Simulation summary

With r2SCAN+D4, we obtain for LiAgGa2Te4 (I-4) a volume of the unit cell (Z = 2) of 477.5 Å³.
With r2SCAN+U, we obtain for NiFeHTeO6 (P21) a conventional cell volume (Z = 2) of 196.2 Å³.
Calculations on CdZn4S4Se (R3m) with r2SCAN yield a unit cell volume (hexagonal axes) of 636.5 Å³, a number of formula units Z of 3 and a volume per atom of 21.21 Å³.
Calculations on Pb2SrZr3O9 (P4/mmm) with PBE yield a volume of the unit cell (15 atoms) of 219.3 Å³ and a volume per atom of 14.62 Å³.
With r2SCAN+D3(BJ), we obtain for InNbS4 (I-4) a volume of the conventional unit cell of 318.5 Å³ and a number of atoms in the cell of 12.
Calculations on ordered WTe0.5Se1.5 (P63/mmc) with r2SCAN yield a unit-cell volume of 557.5 Å³, a number of atoms in the cell of 24 and a volume per atom of 23.23 Å³.
Calculations on CdMnPoO6 (P-31c) with r2SCAN yield a unit-cell volume of 225.0 Å³ and a number of formula units Z of 2.
With PBE, we obtain for GaInN2 (P3m1) a unit-cell volume (4 atoms) of 55.62 Å³.
With r2SCAN+rVV10, we obtain for V8NiPd (Cmmm) a cell volume (Z = 2) of 260.9 Å³.
Calculations on Cd3HgZn2Te6 (P3m1) with r2SCAN+D3(BJ) yield a unit cell volume (Z = 1) of 388.6 Å³ and a volume per atom of 32.38 Å³.
With r2SCAN+D4, we obtain for GaN4O4F7 (P1) a cell volume V of 207.5 Å³, a number of formula units Z of 1 and a volume per atom of 12.97 Å³.
Calculations on ScCrO3 (Pnma) with r2SCAN+U+rVV10 yield a unit cell volume of 197.8 Å³ and a number of formula units Z of 4.
With PBEsol, we obtain for Gd3Ga5O12 garnet a unit cell volume (160 atoms) of 1883 Å³ and a volume per atom of 11.77 Å³.
With PET-OMat-S (machine-learned potential), we obtain for Pb2Si4C3Ge3 (Cm) a unit-cell volume of 415.3 Å³, a number of atoms in the cell of 24 and a volume per atom of 17.30 Å³.
Calculations on KSnS3 (P-1) with PBEsol yield a cell volume (Z = 2) of 272.1 Å³.
Calculations on ordered Hg0.5Mg0.5S (P63mc) with PET-OMat-S (machine-learned potential) yield a unit cell volume of 199.7 Å³ and a number of atoms in the cell of 8.
With LDA, we obtain for VCu3 (P63/mmc) a volume of the unit cell (8 atoms) of 92.68 Å³.
With r2SCAN+rVV10, we obtain for InSiSe3 (P-31m) a unit cell volume (10 atoms) of 249.8 Å³.
Calculations on VMnSi4 (C2/m) with r2SCAN yield a unit cell volume of 143.2 Å³ and a number of atoms in the cell of 12.
Calculations on Ti6Nb4CoPd (I4/mmm) with MACE-MPA-0 (machine-learned potential) yield a conventional cell volume (24 atoms) of 397.9 Å³.
With MS-PBEl, we obtain for Ta3In (Pm-3n) a unit cell volume (Z = 2) of 147.1 Å³.
With PBE, we obtain for rutile TaO2 a unit cell volume of 71.81 Å³ and a number of atoms in the cell of 6.
Calculations on LaFeF6 (Fm-3m) with CAM-B3LYP yield a volume of the unit cell (32 atoms) of 623.0 Å³.
Calculations on Cs2ZnMnF6 (P4/mmm) with r2SCAN+U yield a conventional cell volume of 156.1 Å³ and a number of atoms in the cell of 10.
With HSE06, we obtain for Hf4CN3 (Pm-3m) a unit cell volume of 94.23 Å³ and a number of atoms in the cell of 8.
Calculations on SnPtS2Se2 (Pm) with PET-OMAD-S+D3(BJ) (machine-learned potential) (remark: doubtful: it relaxed to a cell whose proportions differ from the given one's by over 8%) yield a cell volume V of 234.9 Å³ and a number of formula units Z of 2.
Calculations on YMnSiN (P4/nmm) with PBEsol yield a volume of the unit cell (8 atoms) of 109.1 Å³ and a volume per atom of 13.64 Å³.
With PBEsol, we obtain for Cs2PdI6 (I4/mmm) a cell volume V (Z = 2) of 705.0 Å³.
Calculations on TiZn2 (I4/mmm) with PBEsol yield a volume of the unit cell of 86.50 Å³, a number of formula units Z of 2 and a volume per atom of 14.42 Å³.
Calculations on Li5Ni (P-62m) with MACE-MPA-0 (machine-learned potential) yield a unit cell volume (6 atoms) of 94.64 Å³.
With optB88-vdW, we obtain for InGaAs2 (P3m1) a unit cell volume of 107.8 Å³ and a number of formula units Z of 1.
With r2SCAN+rVV10, we obtain for KTl2HgI5 (Cmc21) a volume of the conventional unit cell (36 atoms) of 1511 Å³.